Computed values

| Formula | Space group | Functional | Result |
|---|---|---|---|
| monoclinic CsTlTiSe3 | C2/m | r2SCAN with spin–orbit coupling | valence spin splitting 0.00 meV; valence spin splitting coefficient α 0.00 eV Å; conduction spin splitting 0.00 meV; conduction spin splitting coefficient α 0.00 eV Å |
| monoclinic HfV2F8 | C2/m | r2SCAN+U | mean electron effective mass 2.80 electron masses |